Computed values

According to HSE06 hybrid DFT, BaLu2CoO5 (space group Pnma) has a computed least direct gap of 3.92 eV.
At the r2SCAN meta-GGA level, NiAlP (space group No. 216) shows an interband ε2 (3 eV) of 20 and an interband ε2 (5 eV) of 9.6.
At the r²SCAN with spin–orbit coupling level, Ag$_2$Bi$_2$O$_2$SeS (space group No. 99) (remark: The undoped crystal's own electrons and holes change the coefficient by 10 μV/K or more up to 10¹⁸ per cm³ at 600 K and up to 10¹⁹ at 900 K, and the second set's often at heavier doping and lower temperature too. Those values, of which some even have their sign reversed, hang on the gap, and on giving electrons and holes the same relaxation time. r2SCAN usually makes a gap too narrow. HSE06 gives these bands a gap of 0.92 eV) shows a undoped conductivity over relaxation time (300 K) of 4.4e-05 ×10¹⁸ per Ω m s, a undoped conductivity over relaxation time (600 K) of 0.028 ×10¹⁸ per Ω m s and a undoped conductivity over relaxation time (900 K) of 0.31 ×10¹⁸ per Ω m s.
At the HSE06 hybrid DFT level, Ag$_3$Bi$_3$TiSe$_8$ (space group No. 166) shows a computed least direct gap of 0.98 eV, a computed band gap with spin-orbit coupling of 0.56 eV and a computed least direct gap with spin-orbit coupling of 0.76 eV.
According to HSE06 hybrid DFT, Ag$_2$SiAs$_2$ (space group No. 122) has a computed band gap of 0.6 eV.
According to r²SCAN+rVV10, RbTlSiSe$_3$ (space group No. 12) has a field gradient Vzz (Rb) of 2.84 ×10²¹ V/m², a field gradient's asymmetry (Rb) of 0.11, a quadrupole coupling size (Rb) of 9.18 MHz, a highest NQR line (Rb) of 4.60 MHz, a field gradient Vzz (Tl) of -11.6 ×10²¹ V/m² and a field gradient's asymmetry (Tl) of 0.45.
According to r2SCAN meta-GGA, Ba$_2$Au$_6$InSi (space group No. 166) has an electrons per atom (filled shells, In 5p) of 2.9, a band centre from the Fermi level (filled shells, In 5p) of -2.98 eV, an electrons per atom (filled shells, Si 3p) of 3.3 and a band centre from the Fermi level (filled shells, Si 3p) of -4.41 eV.
At the r²SCAN+U level, Mg$_4$VO$_5$ (space group No. 87) shows a rms displacement along one axis at 0 K (Mg) of 0.047 Å, a rms displacement along one axis at 0 K (V) of 0.036 Å and a rms displacement along one axis at 0 K (O) of 0.051 Å.
At the r2SCAN meta-GGA level, Zr$_3$Rh$_2$Au$_3$ (space group No. 189) shows an interband ε2 (0.5 eV) of 66, an interband ε2 (0.75 eV) of 46, an interband ε2 (1 eV) of 43, an interband ε2 (1.25 eV) of 40, an interband ε2 (1.5 eV) of 23 and an interband ε2 (2 eV) of 16.
According to HSE06 with spin–orbit coupling, holes in Ga$_2$SnO$_4$ (space group No. 40) has a highest power factor over relaxation time (300 K) of 18 ×10¹⁰ W/(m K² s), a highest power factor over relaxation time (600 K) of 25 ×10¹⁰ W/(m K² s) and a highest power factor over relaxation time (900 K) of 28 ×10¹⁰ W/(m K² s).
According to r2SCAN meta-GGA, Nd3NiAlS7 (space group P63) has a shear modulus of 32.7 GPa, a Young's modulus of 83.9 GPa, a Poisson ratio of 0.28, a density of 4.71 g/cm³, a hydrostatic bulk modulus of 64.1 GPa and a universal anisotropy index of 0.37.
At the r2SCAN meta-GGA level, the α-FeSi$_2$/GaP(110) interface shows an interface energy of 1.87 J/m².
At the HSE06 hybrid DFT level, NaSr$_2$Pb$_2$B$_3$N$_6$ (space group No. 69) shows a mean electron effective mass of 0.45 electron masses.
According to rVV10, ordered MoS$_{0.5}$Te$_{1.5}$ (space group No. 164) has a computed band gap of 0.0 eV.
According to r2SCAN meta-GGA, Os on a-HfSiO$_4$ (remark: a learned potential made the glass) has a work function of the parted electrode of 4.86 eV and a unrelaxed work of separation of 1.01 J/m².
At the PET-OMat-S (machine-learned potential) level, Ag$_2$LaZn$_3$ (space group No. 191) shows a formation energy of -0.3 eV per atom.